Simulation summary

## Li2Te2O5 [P21/c]
r²SCAN+rVV10 results
S_vib(50 K): 17.1 J/(mol K)
S_vib(100 K): 51.3 J/(mol K)
S_vib(200 K): 123.3 J/(mol K)
S_vib(298 K): 185.4 J/(mol K)
S_vib(600 K): 320.4 J/(mol K)
S_vib(1000 K): 429.3 J/(mol K)

## monoclinic CaAsP [Pm]
DFT-r2SCAN results
S_vib(50 K): 8.1 J/(mol K)
S_vib(100 K): 28.8 J/(mol K)
S_vib(200 K): 66.6 J/(mol K)
S_vib(298 K): 93.0 J/(mol K)
S_vib(600 K): 143.1 J/(mol K)
S_vib(1000 K): 180.9 J/(mol K)

## cubic Ca3AsBr3 [Pm-3m]
r²SCAN+rVV10 results
S_vib(50 K): 44.8 J/(mol K)
S_vib(100 K): 113.4 J/(mol K)
S_vib(200 K): 214.2 J/(mol K)
S_vib(298 K): 280.0 J/(mol K)
S_vib(600 K): 399.7 J/(mol K)
S_vib(1000 K): 487.9 J/(mol K)

## quadruple perovskite SrCu3Sn4O12
DFT-r2SCAN results
S_vib(50 K): 18 J/(mol K)
S_vib(100 K): 84 J/(mol K)
S_vib(200 K): 244 J/(mol K)
S_vib(298 K): 384 J/(mol K)
S_vib(600 K): 686 J/(mol K)
S_vib(1000 K): 928 J/(mol K)

## YBCO-124 (Ba2YCu4O8)
DFT-r2SCAN results
S_vib(50 K): 27 J/(mol K)
S_vib(100 K): 100 J/(mol K)
S_vib(200 K): 246 J/(mol K)
S_vib(298 K): 362 J/(mol K)
S_vib(600 K): 598 J/(mol K)
S_vib(1000 K): 784 J/(mol K)

## monoclinic Li2CrVO4 [C2/m]
r²SCAN+U results
S_vib(50 K): 2.4 J/(mol K)
S_vib(100 K): 16.0 J/(mol K)
S_vib(200 K): 67.2 J/(mol K)
S_vib(298 K): 119.2 J/(mol K)
S_vib(600 K): 237.6 J/(mol K)
S_vib(1000 K): 335.2 J/(mol K)

## monoclinic RbEu(SO4)2 [C2/c]
DFT-r2SCAN results
S_vib(50 K): 31 J/(mol K)
S_vib(100 K): 86 J/(mol K)
S_vib(200 K): 180 J/(mol K)
S_vib(298 K): 253 J/(mol K)
S_vib(600 K): 415 J/(mol K)
S_vib(1000 K): 554 J/(mol K)

## monoclinic Cs2SnS3 [C2/m]
r²SCAN+rVV10 results
S_vib(50 K): 59.4 J/(mol K)
S_vib(100 K): 122.4 J/(mol K)
S_vib(200 K): 205.8 J/(mol K)
S_vib(298 K): 261.0 J/(mol K)
S_vib(600 K): 361.8 J/(mol K)
S_vib(1000 K): 438.0 J/(mol K)

## A15 Mo3Si [Pm-3n]
DFT-r2SCAN results
S_vib(50 K): 3.6 J/(mol K)
S_vib(100 K): 22.4 J/(mol K)
S_vib(200 K): 66.4 J/(mol K)
S_vib(298 K): 100.4 J/(mol K)
S_vib(600 K): 166.0 J/(mol K)
S_vib(1000 K): 216.0 J/(mol K)
lab value: standard entropy = 106.3 J/(mol K) (single crystal, 298 K)

## YPSe2S2 [P-1]
r²SCAN+rVV10 results
S_vib(50 K): 25.2 J/(mol K)
S_vib(100 K): 67.8 J/(mol K)
S_vib(200 K): 138.6 J/(mol K)
S_vib(298 K): 189.0 J/(mol K)
S_vib(600 K): 286.8 J/(mol K)
S_vib(1000 K): 361.8 J/(mol K)

## Heusler ScPd2In [Fm-3m]
DFT-r2SCAN results
S_vib(50 K): 24.8 J/(mol K)
S_vib(100 K): 66.0 J/(mol K)
S_vib(200 K): 124.8 J/(mol K)
S_vib(298 K): 162.4 J/(mol K)
S_vib(600 K): 230.8 J/(mol K)
S_vib(1000 K): 281.6 J/(mol K)

## trigonal NiMn2O8 [P-3]
r²SCAN+U+rVV10 results
S_vib(50 K): 19 J/(mol K)
S_vib(100 K): 62 J/(mol K)
S_vib(200 K): 145 J/(mol K)
S_vib(298 K): 214 J/(mol K)
S_vib(600 K): 368 J/(mol K)
S_vib(1000 K): 498 J/(mol K)

## monoclinic BaYF5 [C2/c]
DFT-r2SCAN results
S_vib(50 K): 14.7 J/(mol K)
S_vib(100 K): 52.5 J/(mol K)
S_vib(200 K): 129.5 J/(mol K)
S_vib(298 K): 187.6 J/(mol K)
S_vib(600 K): 302.4 J/(mol K)
S_vib(1000 K): 389.9 J/(mol K)

## hexagonal SrIn2As2 [P6_3/mmc]
r²SCAN+rVV10 results
S_vib(50 K): 28.5 J/(mol K)
S_vib(100 K): 79.0 J/(mol K)
S_vib(200 K): 152.0 J/(mol K)
S_vib(298 K): 199.0 J/(mol K)
S_vib(600 K): 284.5 J/(mol K)
S_vib(1000 K): 348.0 J/(mol K)

## triclinic NiGaO3 [P-1]
r²SCAN+U results
S_vib(50 K): 2.5 J/(mol K)
S_vib(100 K): 13.5 J/(mol K)
S_vib(200 K): 46.5 J/(mol K)
S_vib(298 K): 79.0 J/(mol K)
S_vib(600 K): 152.5 J/(mol K)
S_vib(1000 K): 212.5 J/(mol K)

## Ni20Ga3B6 [Fm-3m]
DFT-r2SCAN results
S_vib(50 K): 35 J/(mol K)
S_vib(100 K): 165 J/(mol K)
S_vib(200 K): 455 J/(mol K)
S_vib(298 K): 684 J/(mol K)
S_vib(600 K): 1146 J/(mol K)
S_vib(1000 K): 1505 J/(mol K)

## tetragonal SrS2 [I4/mcm]
DFT-r2SCAN results
S_vib(50 K): 9.0 J/(mol K)
S_vib(100 K): 31.8 J/(mol K)
S_vib(200 K): 70.2 J/(mol K)
S_vib(298 K): 96.6 J/(mol K)
S_vib(600 K): 146.7 J/(mol K)
S_vib(1000 K): 184.2 J/(mol K)

## monoclinic GeTa2O6 [Cc]
DFT-r2SCAN results
S_vib(50 K): 12.6 J/(mol K)
S_vib(100 K): 46.8 J/(mol K)
S_vib(200 K): 120.6 J/(mol K)
S_vib(298 K): 182.7 J/(mol K)
S_vib(600 K): 317.7 J/(mol K)
S_vib(1000 K): 426.6 J/(mol K)

## tetragonal PaCl4 [I4_1/amd]
r²SCAN+rVV10 results
S_vib(50 K): 29.0 J/(mol K)
S_vib(100 K): 73.5 J/(mol K)
S_vib(200 K): 141.0 J/(mol K)
S_vib(298 K): 186.5 J/(mol K)
S_vib(600 K): 271.0 J/(mol K)
S_vib(1000 K): 334.0 J/(mol K)

## monoclinic SrGeMoO5 [C2/c]
r²SCAN+U results
S_vib(50 K): 11.2 J/(mol K)
S_vib(100 K): 40.8 J/(mol K)
S_vib(200 K): 105.6 J/(mol K)
S_vib(298 K): 160.8 J/(mol K)
S_vib(600 K): 280.8 J/(mol K)
S_vib(1000 K): 377.6 J/(mol K)

## CsMnAs [P4/nmm]
r²SCAN+rVV10 results
S_vib(50 K): 20.4 J/(mol K)
S_vib(100 K): 51.9 J/(mol K)
S_vib(200 K): 96.3 J/(mol K)
S_vib(298 K): 124.8 J/(mol K)
S_vib(600 K): 176.1 J/(mol K)
S_vib(1000 K): 213.9 J/(mol K)

## CrH2C4PO4 [Cmce]
r²SCAN+rVV10 results
S_vib(50 K): 29 J/(mol K)
S_vib(100 K): 77 J/(mol K)
S_vib(200 K): 155 J/(mol K)
S_vib(298 K): 221 J/(mol K)
S_vib(600 K): 368 J/(mol K)
S_vib(1000 K): 496 J/(mol K)

## tetragonal LaZnSbO [P4/nmm]
DFT-r2SCAN results
S_vib(50 K): 20.4 J/(mol K)
S_vib(100 K): 54.4 J/(mol K)
S_vib(200 K): 106.8 J/(mol K)
S_vib(298 K): 142.4 J/(mol K)
S_vib(600 K): 209.2 J/(mol K)
S_vib(1000 K): 259.6 J/(mol K)

## orthorhombic Tl2SrO4 [Pnma]
DFT-r2SCAN results
S_vib(50 K): 20.3 J/(mol K)
S_vib(100 K): 61.6 J/(mol K)
S_vib(200 K): 136.5 J/(mol K)
S_vib(298 K): 193.9 J/(mol K)
S_vib(600 K): 306.6 J/(mol K)
S_vib(1000 K): 394.1 J/(mol K)